* Ca3LaPt8 (space group R3m): r2SCAN Ca 3d partial density of states at the Fermi level per eV per Ca atom 0.36, La 5d partial density of states at the Fermi level per eV per La atom 0.95, La 4f partial density of states at the Fermi level per eV per La atom 0.098, Pt 5d partial density of states at the Fermi level per eV per Pt atom 0.62
* ZrTi4S8 (space group R-3m): r2SCAN Zr 4d partial density of states at the Fermi level per eV per Zr atom 0.53, Ti 3d partial density of states at the Fermi level per eV per Ti atom 1.31, S 3p partial density of states at the Fermi level per eV per S atom 0.10
* Sc4AuGa3 (space group P4/mmm): r2SCAN Sc 3d partial density of states at the Fermi level per eV per Sc atom 0.74, Au 5d partial density of states at the Fermi level per eV per Au atom 0.16, Ga 4s partial density of states at the Fermi level per eV per Ga atom 0.038, Ga 4p partial density of states at the Fermi level per eV per Ga atom 0.20
* LaCrAl11 (space group C2/m): r2SCAN La 5d partial density of states at the Fermi level per eV per La atom 0.61, La 4f partial density of states at the Fermi level per eV per La atom 0.13, Cr 3d partial density of states at the Fermi level per eV per Cr atom 0.91, Al 3p partial density of states at the Fermi level per eV per Al atom 0.22
* GdYbAgS3 (space group C2/m): r2SCAN Ag 4d partial density of states at the Fermi level per eV per Ag atom 0.002, Gd 5d partial density of states at the Fermi level per eV per Gd atom 0.024, Gd 4f partial density of states at the Fermi level per eV per Gd atom 0.003, Yb 5d partial density of states at the Fermi level per eV per Yb atom 0.012, Yb 4f partial density of states at the Fermi level per eV per Yb atom 2.36, S 3p partial density of states at the Fermi level per eV per S atom 0.007
* Ag2Te (space group P212121): r2SCAN Ag 4d partial density of states at the Fermi level per eV per Ag atom 0.004, Te 5s partial density of states at the Fermi level per eV per Te atom 0.001, Te 5p partial density of states at the Fermi level per eV per Te atom 0.028
* VNi2Pt5 (space group Pbam): r2SCAN V 3d partial density of states at the Fermi level per eV per V atom 1.20, Ni 3d partial density of states at the Fermi level per eV per Ni atom 1.35, Pt 5d partial density of states at the Fermi level per eV per Pt atom 0.66
* Mg6AlSn (space group P4/mmm): r2SCAN Al 3p partial density of states at the Fermi level per eV per Al atom 0.71, Sn 5s partial density of states at the Fermi level per eV per Sn atom 0.036, Sn 5p partial density of states at the Fermi level per eV per Sn atom 0.46
* Pt3Sb2 (space group P-3m1): r2SCAN Pt 5d partial density of states at the Fermi level per eV per Pt atom 0.30, Sb 5s partial density of states at the Fermi level per eV per Sb atom 0.098, Sb 5p partial density of states at the Fermi level per eV per Sb atom 0.31
* CoRuIr2 (space group I4/mmm): r2SCAN Co 3d partial density of states at the Fermi level per eV per Co atom 1.22, Ru 4d partial density of states at the Fermi level per eV per Ru atom 1.30, Ir 5d partial density of states at the Fermi level per eV per Ir atom 0.80
* Mn2AsP (space group Pmmn): r2SCAN Mn 3d partial density of states at the Fermi level per eV per Mn atom 0.46, As 4s partial density of states at the Fermi level per eV per As atom 0.046, As 4p partial density of states at the Fermi level per eV per As atom 0.34, P 3p partial density of states at the Fermi level per eV per P atom 0.32
* TiAu2Zn2 (space group Cmcm): r2SCAN Ti 3d partial density of states at the Fermi level per eV per Ti atom 1.42, Au 5d partial density of states at the Fermi level per eV per Au atom 0.097, Zn 3d partial density of states at the Fermi level per eV per Zn atom 0.007
* Y6BiSb2Te3 (space group C2/m): r²SCAN+rVV10 Y 4d partial density of states at the Fermi level per eV per Y atom 0.65, Bi 6s partial density of states at the Fermi level per eV per Bi atom 0.005, Bi 6p partial density of states at the Fermi level per eV per Bi atom 0.10, Sb 5s partial density of states at the Fermi level per eV per Sb atom 0.004, Sb 5p partial density of states at the Fermi level per eV per Sb atom 0.071, Te 5s partial density of states at the Fermi level per eV per Te atom 0.005
* NiCu3 (space group R-3m): r2SCAN Ni 3d partial density of states at the Fermi level per eV per Ni atom 0.94, Cu 3d partial density of states at the Fermi level per eV per Cu atom 0.11
* Sr2Zn2Al (space group Immm): r2SCAN Sr 4d partial density of states at the Fermi level per eV per Sr atom 0.79, Zn 3d partial density of states at the Fermi level per eV per Zn atom 0.008, Al 3p partial density of states at the Fermi level per eV per Al atom 0.47
* YPt2Ag (space group P4/mmm): r2SCAN Y 4d partial density of states at the Fermi level per eV per Y atom 0.11, Pt 5d partial density of states at the Fermi level per eV per Pt atom 0.057, Ag 4d partial density of states at the Fermi level per eV per Ag atom 0.045
* MoNiPt2 (space group Pmmn): r2SCAN Mo 4d partial density of states at the Fermi level per eV per Mo atom 1.50, Ni 3d partial density of states at the Fermi level per eV per Ni atom 0.73, Pt 5d partial density of states at the Fermi level per eV per Pt atom 0.49
* NbVW (space group Imma): r2SCAN Nb 4d partial density of states at the Fermi level per eV per Nb atom 0.33, V 3d partial density of states at the Fermi level per eV per V atom 0.60, W 5d partial density of states at the Fermi level per eV per W atom 0.28
* InIrO4 (space group I41md): r2SCAN In 5s partial density of states at the Fermi level per eV per In atom 0.004, In 5p partial density of states at the Fermi level per eV per In atom 0.003, Ir 5d partial density of states at the Fermi level per eV per Ir atom 0.15, O 2p partial density of states at the Fermi level per eV per O atom 0.041
* CaRh6Ge4 (space group P-6m2): r2SCAN Ca 3d partial density of states at the Fermi level per eV per Ca atom 0.15, Rh 4d partial density of states at the Fermi level per eV per Rh atom 0.52, Ge 4s partial density of states at the Fermi level per eV per Ge atom 0.052, Ge 4p partial density of states at the Fermi level per eV per Ge atom 0.14
* Ir2CoGa (space group P4/mmm): r2SCAN Ir 5d partial density of states at the Fermi level per eV per Ir atom 0.39, Co 3d partial density of states at the Fermi level per eV per Co atom 1.75, Ga 4s partial density of states at the Fermi level per eV per Ga atom 0.029, Ga 4p partial density of states at the Fermi level per eV per Ga atom 0.069
* YCo4Zn8 (space group I4/mmm): r2SCAN Y 4d partial density of states at the Fermi level per eV per Y atom 0.92, Co 3d partial density of states at the Fermi level per eV per Co atom 0.50, Zn 3d partial density of states at the Fermi level per eV per Zn atom 0.010
* Ba5Pd3 (space group C2/m): r2SCAN Ba 5d partial density of states at the Fermi level per eV per Ba atom 0.69, Pd 4d partial density of states at the Fermi level per eV per Pd atom 0.086
* Sr5Nb5O16 (space group Pmn21): r2SCAN Sr 4d partial density of states at the Fermi level per eV per Sr atom 0.040, Nb 4d partial density of states at the Fermi level per eV per Nb atom 0.63, O 2p partial density of states at the Fermi level per eV per O atom 0.033
* Ba8Bi5Te (space group I-4): r²SCAN+rVV10 Ba 5d partial density of states at the Fermi level per eV per Ba atom 0.26, Bi 6s partial density of states at the Fermi level per eV per Bi atom 0.005, Bi 6p partial density of states at the Fermi level per eV per Bi atom 1.35, Te 5s partial density of states at the Fermi level per eV per Te atom 0.006, Te 5p partial density of states at the Fermi level per eV per Te atom 0.091
* La2Ir3AgSn4 (space group P-4m2): r2SCAN La 5d partial density of states at the Fermi level per eV per La atom 0.68, La 4f partial density of states at the Fermi level per eV per La atom 0.074, Ir 5d partial density of states at the Fermi level per eV per Ir atom 0.56, Ag 4d partial density of states at the Fermi level per eV per Ag atom 0.077, Sn 5s partial density of states at the Fermi level per eV per Sn atom 0.024, Sn 5p partial density of states at the Fermi level per eV per Sn atom 0.38
* Sc4RhAl (space group F-43m): r2SCAN Sc 3d partial density of states at the Fermi level per eV per Sc atom 0.86, Rh 4d partial density of states at the Fermi level per eV per Rh atom 0.16, Al 3p partial density of states at the Fermi level per eV per Al atom 0.21
* Sr2PdPtGa4 (space group Amm2): r2SCAN Sr 4d partial density of states at the Fermi level per eV per Sr atom 0.39, Pd 4d partial density of states at the Fermi level per eV per Pd atom 0.18, Pt 5d partial density of states at the Fermi level per eV per Pt atom 0.24, Ga 4s partial density of states at the Fermi level per eV per Ga atom 0.059, Ga 4p partial density of states at the Fermi level per eV per Ga atom 0.46
* Ni3Pt4Zn (space group I4/mmm): r2SCAN Ni 3d partial density of states at the Fermi level per eV per Ni atom 1.09, Pt 5d partial density of states at the Fermi level per eV per Pt atom 0.45, Zn 3d partial density of states at the Fermi level per eV per Zn atom 0.015
* Ca6PtAg3 (space group P21/m): r2SCAN Ca 3d partial density of states at the Fermi level per eV per Ca atom 0.47, Pt 5d partial density of states at the Fermi level per eV per Pt atom 0.099, Ag 4d partial density of states at the Fermi level per eV per Ag atom 0.024
* PdCu3Au7 (space group P3m1): r2SCAN Pd 4d partial density of states at the Fermi level per eV per Pd atom 0.27, Cu 3d partial density of states at the Fermi level per eV per Cu atom 0.12, Au 5d partial density of states at the Fermi level per eV per Au atom 0.10
* Zr8Co3Pd (space group C222): r2SCAN Zr 4d partial density of states at the Fermi level per eV per Zr atom 1.01, Co 3d partial density of states at the Fermi level per eV per Co atom 0.70, Pd 4d partial density of states at the Fermi level per eV per Pd atom 0.17